{"formula": "bilayer Mn2NiSe4", "xc": "r2SCAN+rVV10", "in-plane interlayer spring constant per unit area (k∥) [GPa/nm]": 17.5, "interlayer gap between outermost atomic planes [Å]": 2.69}
{"formula": "indium(III) fluoride (InF3)", "sg": "Pnma, no. 62", "xc": "r2SCAN shifted to the HSE06 gap", "photon energy at which the direct absorption coefficient reaches 1 μm⁻¹ [eV]": 5.57, "theoretical blueshift of the absorption onset from the bandgap [eV]": 0.05, "photon energy at which the direct absorption coefficient reaches 10 μm⁻¹ [eV]": 6.60, "α_dir(589 nm) [per μm]": 0.00, "ideal PCE at 0.5 μm absorber thickness (direct transitions only) [%]": 0.0}